First-principles data

- tetragonal Ta2W (I4/mmm): DFT-r2SCAN DOS at the Fermi level (SOC included) 0.92 per eV per atom, cohesion energy calculated with SO coupling 7.62 eV atom⁻¹